Calculated properties

Formula	Space group	Theory	Result
La31Bi	Pm-3m	r2SCAN	cell volume 1162 Å³; number of atoms in the cell 32; volume per atom 36.32 Å³
ZrS2	P63mc	PBE+D3(BJ)	cell volume V (Z = 2) 132.7 Å³
CuHg2Se3	Imm2	r2SCAN	cell volume 311.2 Å³; number of formula units Z 2
Nb3Ge	Pm-3m	PBEsol	cell volume V 66.50 Å³; number of formula units Z 1
CuAlTeS	P-4	PET-MAD-S 1.6+D3(BJ) (machine-learned potential)	cell volume 354.6 Å³; number of atoms in the cell 16
ScTe	P63mc	PET-OMAD-S (machine-learned potential)	cell volume V 129.8 Å³; number of atoms in the cell 4; volume per atom 32.44 Å³
Ti2WAl5	P4/mmm	PET-OMAD-S (machine-learned potential)	unit-cell volume (Z = 1) 123.1 Å³
SiC	R3m	GFN1-xTB (tight binding)	volume of the conventional unit cell (hexagonal axes) 194.9 Å³; number of formula units Z 6; volume per atom 16.24 Å³
CuCo6O7	C2/m	r2SCAN+U	unit cell volume (Z = 2) 271.3 Å³
CuS	P42/mmc	SevenNet-0 (machine-learned potential)	conventional cell volume (4 atoms) 72.66 Å³; volume per atom 18.16 Å³
V4AlTe8	F-43m	SevenNet-0 (machine-learned potential)	volume of the unit cell 1429 Å³; number of formula units Z 4
CaCd7Te16	R-3	r2SCAN+rVV10	unit-cell volume (hexagonal axes) 2259 Å³; number of formula units Z 3
SrPbSn2O6	I-42m	SevenNet-0 (machine-learned potential)	unit cell volume 277.7 Å³; number of formula units Z 2; volume per atom 13.89 Å³
HgTaS2	P-6m2	r2SCAN	unit cell volume 89.48 Å³; number of formula units Z 1; volume per atom 22.37 Å³
Mg3ZnO4	R-3m	PBE	volume of the conventional unit cell (hexagonal axes) 233.7 Å³; number of formula units Z 3; volume per atom 9.736 Å³
HfIrSi	Pnma	revTPSS	unit cell volume 185.6 Å³; number of atoms in the cell 12
RuNiSi	F-43m	PBEsol	unit cell volume (Z = 4) 162.1 Å³
V2H	I-42d	r2SCAN	conventional cell volume (Z = 4) 116.0 Å³
Ba2La2Cu13	R-3m	r2SCAN	volume of the conventional unit cell (hexagonal axes) 1131 Å³; number of atoms in the cell 51; volume per atom 22.17 Å³
Sr24Hf5SiO36	P-3	r2SCAN	unit cell volume 1017 Å³; number of atoms in the cell 66
CaAuCuGe2	I-4m2	BLYP	unit-cell volume 209.0 Å³; number of atoms in the cell 10; volume per atom 20.90 Å³
BaCuO2	Cmcm	r2SCAN	volume of the unit cell (16 atoms) 259.2 Å³; volume per atom 16.20 Å³
HfNi2Si2	I4/mmm	PBEsol	unit cell volume (Z = 2) 132.3 Å³
MgO	Fm-3m	r2SCAN	unit cell volume 74.80 Å³; number of formula units Z 4